Simulation summary

At the AM05 level, a neutral Ba-site vacancy (V_Ba) in cubic Ba1 Bi1 Hg1 Na1 (F-43m, cubic) (32-atom cell, from the pure elements) (remark: doubtful: it includes the strain energy of another functional's geometry) shows a formation energy of 3.90 eV.
According to the study of a defect (r2SCAN, against HSE06's band edges), interstitial H in Li2Cu2SiTe3Se (Pnma) has a defect's formation energy in mid-gap, under the growth that favours it of 1.40 eV.
According to HSE06+D3, monoclinic B1 Na3 P2 (P2_1/c, monoclinic) has a theoretical band gap of 2.68 eV.
According to DFT-r2SCAN, a (10-11)-oriented hexagonal As1 B1 Zr2 surface (P6_3/mmc, hexagonal) has a surface energy of 1.86 J/m2.
At the DFT-r2SCAN level, SrZn3Al2 (P6/mmm) shows an absorption of a small sphere in water (400 to 700 nm) of 11 μm²/μm³ and an absorption of a small sphere in water (700 to 1350 nm) of 3.4 μm²/μm³.
According to r2SCAN+rVV10, PtSeS (R-3m) has a hole mass (in the ab plane) of 1.2 m_e and a hole mass (along c) of 0.91 m_e.
At the DFT-r2SCAN level, monoclinic In4 Sn1 Zn1 (P2_1/c, monoclinic) shows a field gradient Vzz (Zn) of 2.41 ×10²¹ V/m², a field gradient's asymmetry (Zn) of 0.78, a quadrupole coupling size (Zn) of 7.12 MHz, a highest NQR line (Zn) of 1.95 MHz, a field gradient Vzz (Sn) of -5.73 ×10²¹ V/m² and a field gradient's asymmetry (Sn) of 0.64.
At the vdW-DF3-opt2 level, orthorhombic Cu4 La1 Si4 Y1 (Cmmm, orthorhombic) shows a density of states within about 0.4 eV of the Fermi level of 0.249 states/eV per atom.